PET-OMat-S (machine-learned potential) predicts that trigonal NaCuBrI (P3m1) has a unit cell volume of 126.8 Å³ and a number of formula units Z of 1.